DFT results

Si<sub>2</sub>CN (space group Pnnm, No. 58) / r2SCAN / cell volume (16 atoms) 177.3 Å³
SnBi<sub>2</sub>AgTlS<sub>5</sub> (space group R3m, No. 160) / r2SCAN+rVV10 / conventional cell volume (hexagonal axes, Z = 3) 731.7 Å³ / volume per atom 24.39 Å³
CuZr<sub>3</sub>P (space group Cmcm, No. 63) / r2SCAN / conventional cell volume (20 atoms) 393.3 Å³
In<sub>2</sub>CoTe<sub>4</sub> (space group P3m1, No. 156) / r2SCAN+rVV10 / unit-cell volume 220.6 Å³ / number of atoms in the cell 7
NbScGe (space group I4/mmm, No. 139) / r2SCAN / volume of the conventional unit cell (Z = 4) 226.3 Å³
Y6LaSbO12 (space group R-3) / SevenNet-0 (machine-learned potential) / volume of the unit cell (hexagonal axes, 60 atoms) 951.4 Å³
calcite-type InBO<sub>3</sub> / HSE06 / cell volume (hexagonal axes) 314.4 Å³ / number of atoms in the cell 30
ordered BiSbS<sub>1.5</sub>TeSe<sub>0.5</sub> (space group Cm, No. 8) / LDA / unit cell volume 532.8 Å³ / number of atoms in the cell 20